Simulation summary

Q: What does r2SCAN give for CdI2-type nickel ditelluride?
A: The total magnetic moment per formula unit is 0.00 μB.

Task: estimate the r2SCAN result for LiCuAl2O4 [#82].
Answer: total spin moment 0.00 μB/formula unit

Task: estimate the PBE0 result for Zr2Ga [I4/mcm].
Answer: total spin moment per formula unit 0.00 μB

Q: What does r2SCAN give for Pd5AuSn2 [#123]?
A: The net magnetic moment is 0.00 μB per formula unit.

Q: What does HSE06 give for BaSr2ONF [#62]?
A: The magnetic moment is 0.00 μB/formula unit.

Q: What does r2SCAN give for La2Y6Sc [#187]?
A: The magnetic moment is 0.35 μB/formula unit.

Task: estimate the r2SCAN result for Sr4Ru3O10 [Cmce] (remark: the magnetic order is undecided).
Answer: magnetic moment 6.00 μB per formula unit

Task: estimate the r²SCAN+rVV10 result for Ba6RuPo2 [Fm-3m].
Answer: net moment per formula unit 0.00 μB